Computed values

SrMgP2O7 (space group P21/c), hole transport; HSE06+SOC (remark: The holes are so heavy that they may hop rather than move in bands, which the calculation assumes); maximum PF/τ at room temperature 8.5 ×10¹⁰ W/(m K² s)
C10H16Li4N2O10 (space group P-1), hole transport; HSE06+SOC (remark: The holes are so heavy that they may hop rather than move in bands, which the calculation assumes); maximum PF/τ at room temperature 3.5 ×10¹⁰ W/(m K² s); maximum PF/τ at 600 K 3.5 ×10¹⁰ W/(m K² s); maximum PF/τ at 900 K 3.5 ×10¹⁰ W/(m K² s)
ThTi2O6 (space group C2/c), CB electrons; r2SCAN+SOC (remark: The electrons are so heavy that they may hop rather than move in bands, which the calculation assumes); maximum PF/τ at room temperature 12 ×10¹⁰ W/(m K² s); maximum PF/τ at 600 K 14 ×10¹⁰ W/(m K² s); maximum PF/τ at 900 K 14 ×10¹⁰ W/(m K² s)
CsSn2Br5 (space group I4/mcm), CB electrons; HSE06+SOC; maximum power factor divided by relaxation time at room temperature with a Seebeck coefficient magnitude of at least 100 μV/K 7.1 ×10¹⁰ W/(m K² s); maximum power factor divided by relaxation time at 600 K with a Seebeck coefficient magnitude of at least 100 μV/K 15 ×10¹⁰ W/(m K² s)
Cd4BeS5 (space group I-4), hole transport; HSE06+SOC; maximum PF/τ at room temperature 16 ×10¹⁰ W/(m K² s); maximum PF/τ at 600 K 42 ×10¹⁰ W/(m K² s); maximum PF/τ at 900 K 61 ×10¹⁰ W/(m K² s)
BaGeSi3O9 (space group P-6c2), CB electrons; HSE06+SOC; maximum PF/τ at room temperature 3.1 ×10¹⁰ W/(m K² s); maximum PF/τ at 600 K 8.2 ×10¹⁰ W/(m K² s); maximum PF/τ at 900 K 15 ×10¹⁰ W/(m K² s)
CoO2H (space group R-3m), CB electrons; HSE06+SOC; maximum PF/τ at room temperature 27 ×10¹⁰ W/(m K² s); maximum PF/τ at 600 K 66 ×10¹⁰ W/(m K² s); maximum PF/τ at 900 K 92 ×10¹⁰ W/(m K² s)
Cu2CdSiSeS3 (space group Cm), CB electrons; HSE06+SOC; maximum PF/τ at room temperature 1.8 ×10¹⁰ W/(m K² s); maximum PF/τ at 600 K 5.0 ×10¹⁰ W/(m K² s); maximum PF/τ at 900 K 13 ×10¹⁰ W/(m K² s)
CaAlH5 (space group P21/c), hole transport; HSE06+SOC; maximum power factor divided by relaxation time at room temperature with a Seebeck coefficient magnitude of at least 100 μV/K 4.0 ×10¹⁰ W/(m K² s)
ordered Sn0.25Ge0.75O2 (space group Immm), hole transport; r2SCAN+SOC; maximum PF/τ at room temperature 4.8 ×10¹⁰ W/(m K² s); maximum PF/τ at 600 K 13 ×10¹⁰ W/(m K² s); maximum PF/τ at 900 K 24 ×10¹⁰ W/(m K² s)
Cu2BeSnTe4 (space group I-4), electrons; r2SCAN+SOC (remark: The undoped crystal's own electrons and holes change the coefficient by 10 μV/K or more up to 10¹⁸ per cm³ at 300 K, up to 10¹⁹ at 600 K and up to 10²⁰ at 900 K, and the second set's often at heavier doping and lower temperature too. Those values hang on the gap, and on giving electrons and holes the same relaxation time. r2SCAN usually makes a gap too narrow. HSE06 gives these bands a gap of 0.57 eV); maximum PF/τ at room temperature 5.7 ×10¹⁰ W/(m K² s); maximum PF/τ at 600 K 17 ×10¹⁰ W/(m K² s); maximum PF/τ at 900 K 29 ×10¹⁰ W/(m K² s)
LiTaO3 (space group Cmcm), holes; HSE06+SOC; maximum PF/τ at room temperature 13 ×10¹⁰ W/(m K² s); maximum PF/τ at 600 K 40 ×10¹⁰ W/(m K² s); maximum PF/τ at 900 K 56 ×10¹⁰ W/(m K² s)
2H-CuScO2, CB electrons; r2SCAN+SOC; maximum PF/τ at 600 K 51 ×10¹⁰ W/(m K² s); maximum PF/τ at 900 K 80 ×10¹⁰ W/(m K² s)
2H-WTe2, CB electrons; HSE06+SOC; maximum PF/τ at room temperature 28 ×10¹⁰ W/(m K² s); maximum PF/τ at 600 K 65 ×10¹⁰ W/(m K² s); maximum PF/τ at 900 K 90 ×10¹⁰ W/(m K² s)
SrSnS2 (space group P21/c), hole transport; HSE06+SOC; maximum power factor divided by relaxation time at room temperature with a Seebeck coefficient magnitude of at least 100 μV/K 4.3 ×10¹⁰ W/(m K² s); maximum power factor divided by relaxation time at 600 K with a Seebeck coefficient magnitude of at least 100 μV/K 13 ×10¹⁰ W/(m K² s)
ordered CuIn0.5Ga0.5Te2 (space group I-4), hole transport; r2SCAN+SOC (remark: The undoped crystal's own electrons and holes change the coefficient by 10 μV/K or more up to 10¹⁸ per cm³ at 600 K and up to 10¹⁹ at 900 K, and the second set's often at heavier doping and lower temperature too. Those values, of which some even have their sign reversed, hang on the gap, and on giving electrons and holes the same relaxation time. r2SCAN usually makes a gap too narrow. HSE06 gives these bands a gap of 1.00 eV); maximum power factor divided by relaxation time at 600 K with a Seebeck coefficient magnitude of at least 100 μV/K 17 ×10¹⁰ W/(m K² s); maximum power factor divided by relaxation time at 900 K with a Seebeck coefficient magnitude of at least 100 μV/K 37 ×10¹⁰ W/(m K² s)
Ba2Pd(AsO4)2 (space group C2/m), CB electrons; HSE06+SOC; maximum PF/τ at room temperature 18 ×10¹⁰ W/(m K² s); maximum PF/τ at 600 K 25 ×10¹⁰ W/(m K² s); maximum PF/τ at 900 K 30 ×10¹⁰ W/(m K² s)
ordered MgTe0.5S0.5 (space group I-42d), hole transport; r2SCAN+SOC; maximum PF/τ at room temperature 13 ×10¹⁰ W/(m K² s); maximum PF/τ at 600 K 22 ×10¹⁰ W/(m K² s); maximum PF/τ at 900 K 26 ×10¹⁰ W/(m K² s)
Hg(OH)F (space group P212121), CB electrons; r2SCAN+SOC; maximum PF/τ at room temperature 3.4 ×10¹⁰ W/(m K² s); maximum PF/τ at 600 K 9.5 ×10¹⁰ W/(m K² s); maximum PF/τ at 900 K 17 ×10¹⁰ W/(m K² s)
AgCSO3F3 (space group R-3), CB electrons; r2SCAN+SOC; maximum PF/τ at room temperature 5.3 ×10¹⁰ W/(m K² s); maximum PF/τ at 600 K 10 ×10¹⁰ W/(m K² s); maximum PF/τ at 900 K 15 ×10¹⁰ W/(m K² s)
BaLaAgTe2S (space group Cmcm), hole transport; r2SCAN+SOC; maximum PF/τ at room temperature 8.5 ×10¹⁰ W/(m K² s); maximum PF/τ at 600 K 20 ×10¹⁰ W/(m K² s); maximum PF/τ at 900 K 32 ×10¹⁰ W/(m K² s)
CaIr2B2 (space group Fddd), holes; HSE06+SOC; maximum PF/τ at room temperature 2.2 ×10¹⁰ W/(m K² s); maximum PF/τ at 600 K 8.5 ×10¹⁰ W/(m K² s); maximum PF/τ at 900 K 16 ×10¹⁰ W/(m K² s)
SrZrSiO5 (space group C2/c), CB electrons; r2SCAN+SOC; maximum PF/τ at room temperature 5.5 ×10¹⁰ W/(m K² s); maximum PF/τ at 600 K 15 ×10¹⁰ W/(m K² s); maximum PF/τ at 900 K 22 ×10¹⁰ W/(m K² s)
CaZn2F6 (space group P-31m), hole transport; r2SCAN+SOC (remark: The holes are so heavy that they may hop rather than move in bands, which the calculation assumes); maximum PF/τ at room temperature 18 ×10¹⁰ W/(m K² s); maximum PF/τ at 600 K 19 ×10¹⁰ W/(m K² s); maximum PF/τ at 900 K 18 ×10¹⁰ W/(m K² s)
yavapaiite-type BaSn(PO4)2, CB electrons; HSE06+SOC; maximum PF/τ at room temperature 3.3 ×10¹⁰ W/(m K² s); maximum PF/τ at 600 K 8.8 ×10¹⁰ W/(m K² s); maximum PF/τ at 900 K 16 ×10¹⁰ W/(m K² s)
LuHCl (space group R-3m), holes; r2SCAN+SOC (remark: The undoped crystal's own electrons and holes change the coefficient by 10 μV/K or more up to 10²⁰ per cm³ at 300 K, up to 10²⁰ at 600 K and up to 10²⁰ at 900 K, and the second set's often at heavier doping and lower temperature too. Those values, of which some even have their sign reversed, hang on the overlap, and on giving electrons and holes the same relaxation time. r2SCAN can close a real gap. HSE06 gives these bands no gap); maximum PF/τ at room temperature 0.27 ×10¹⁰ W/(m K² s); maximum PF/τ at 600 K 0.72 ×10¹⁰ W/(m K² s); maximum PF/τ at 900 K 0.75 ×10¹⁰ W/(m K² s)
Ba3CrO6 (space group Cmc21), electrons; HSE06+SOC (remark: The electrons are so heavy that they may hop rather than move in bands, which the calculation assumes); maximum PF/τ at room temperature 5.0 ×10¹⁰ W/(m K² s); maximum PF/τ at 600 K 3.9 ×10¹⁰ W/(m K² s); maximum PF/τ at 900 K 2.9 ×10¹⁰ W/(m K² s)
KBiO2 (space group C2/c), hole transport; HSE06+SOC; maximum PF/τ at room temperature 7.7 ×10¹⁰ W/(m K² s); maximum PF/τ at 600 K 22 ×10¹⁰ W/(m K² s); maximum PF/τ at 900 K 34 ×10¹⁰ W/(m K² s)
Mg4SnGe (space group R-3m), holes; HSE06+SOC; maximum power factor divided by relaxation time at room temperature with a Seebeck coefficient magnitude of at least 100 μV/K 4.6 ×10¹⁰ W/(m K² s); maximum power factor divided by relaxation time at 600 K with a Seebeck coefficient magnitude of at least 100 μV/K 22 ×10¹⁰ W/(m K² s); maximum power factor divided by relaxation time at 900 K with a Seebeck coefficient magnitude of at least 100 μV/K 45 ×10¹⁰ W/(m K² s)
Li2MgSi (space group P-43m), holes; HSE06+SOC; maximum PF/τ at room temperature 38 ×10¹⁰ W/(m K² s); maximum PF/τ at 600 K 78 ×10¹⁰ W/(m K² s); maximum PF/τ at 900 K 120 ×10¹⁰ W/(m K² s)
SrGa2O4 (space group P21/c), hole transport; r2SCAN+SOC (remark: The holes are so heavy that they may hop rather than move in bands, which the calculation assumes); maximum PF/τ at room temperature 2.9 ×10¹⁰ W/(m K² s); maximum PF/τ at 600 K 4.2 ×10¹⁰ W/(m K² s); maximum PF/τ at 900 K 4.2 ×10¹⁰ W/(m K² s)
InBi (space group P4/nmm), holes; HSE06+SOC; maximum PF/τ at room temperature 8.3 ×10¹⁰ W/(m K² s); maximum PF/τ at 600 K 25 ×10¹⁰ W/(m K² s); maximum PF/τ at 900 K 49 ×10¹⁰ W/(m K² s)